DFT results

rVV10 gives Mo2 Se4 Te2 Zr1 (space group No. 8) a unit cell volume of 440.0 Å³ and a number of formula units Z of 2. r2SCAN meta-GGA predicts that Li3 Mn2 Pu1 S6 (space group No. 12) has a cell volume V of 432.0 Å³, a number of formula units Z of 2 and a volume per atom of 18.00 Å³.